Formula & Space group & Case & Method & Result & experiment \\
\hline
La$_{2}$MgPd$_{5}$ & I4mm & - & r²SCAN & average La Bader charge 1.50 e; average Mg Bader charge 1.48 e; average Pd Bader charge -0.90 e & - \\
Li$_{4}$Cr$_{3}$V$_{3}$O$_{12}$ & P$\bar{1}$ & - & r2SCAN+U & E_above_hull 61 meV/atom; D$_{calc}$ 4.15 g/cm3 & - \\
SrCa$_{3}$Au & Cm & - & r²SCAN & logarithmic derivative of the magnetic moment with respect to volume -0.44; bulk modulus 20.5 GPa & - \\
CaNb$_{2}$O$_{3}$(PO$_{4}$)$_{2}$ & C2/c & - & r²SCAN & mean atomic volume 13.2 Å³/atom & - \\
CaAl4O7 & C2/c & - & r²SCAN & elastic stiffness C46 13.7 GPa & - \\
CsHgRuCl6 & P312 & - & r2SCAN+rVV10 & hole effective mass m$_{h}$* in the (001) plane 8.6 m_0 & - \\
Pm-3m HoTl(110) on I-4 ZnAl2Se4(100) & - & - & r2SCAN+rVV10 & smallest cross-interface atomic separation 2.71 Å; interface dipole potential -1.49 eV & - \\
calcium gallate & Cmcm & - & HSE06+BSE & index of refraction at 589 nm (excitons included) 2.044 & CaGa2O4 (phase not stated): refractive index = 1.751 (at 589 nm, least principal value) \\
β-glycine (Gly) & - & - & r2SCAN+rVV10 & theoretical minimum direct band gap 5.75 eV & - \\
NiIr$_{7}$ & Fm$\bar{3}$m & - & r²SCAN & compression modulus 351 GPa & - \\
ScNbB$_{4}$ & Immm & - & r²SCAN & ⟨V$_{Bader}$⟩(Sc) 8.8 Å³; ⟨V$_{Bader}$⟩(Nb) 12.2 Å³; ⟨V$_{Bader}$⟩(B) 9.0 Å³ & - \\
NiPt$_{3}$Si$_{8}$ & Pm$\bar{3}$m & - & AM05 & DOS within ~0.4 eV of E$_{F}$ 0.312 states/eV per atom & - \\
Rb8Fe2O7 & P21/c & (010) surface, ending in Rb over Rb, O, FeO2, Rb, Rb, O, Rb, Rb, FeO2, O, Rb, Rb, Rb, Rb, O, FeO2, Rb and Rb, from the bulk band edges & r2SCAN+U & surface IP 1.85 eV & - \\
sodium aurate(1 0 0) slab & Cmcm & film 5.4 angstroms in thickness & r²SCAN & theoretical band-gap energy 0.71 eV & - \\
NaTlGa2Te3 & Cmcm & temperature: 300 & Boltzmann equation in PET-MAD, on a structure that the potential relaxed and DFT didn't & orientationally averaged κ$_{ph}$ at room temperature from the BTE with MLIP force constants 0.52 W/m·K; lattice thermal conductivity along the most conductive direction at room temperature from the Boltzmann transport equation with a machine-learned potential 0.55 W/m·K; κ$_{L}$ along the lowest-κ direction at room temperature (MLIP, BTE) 0.47 W/m·K; highest-to-lowest directional ratio of lattice thermal conductivity κ$_{l}$ at room temperature obtained by solving the BTE with a machine learning potential (MLP) 1.15; orientation-averaged phonon thermal conductivity at room temperature excluding phonon-isotope scattering (BTE with MLIP force constants) 0.52 W/m·K; mean relative phonon linewidth at room temperature (BTE, machine-learning potential) 3.98 % & - \\
MoSi$_{2}$/BP(001) contact & - & - & r²SCAN & interfacial energy 1.64 J/m^2 & - \\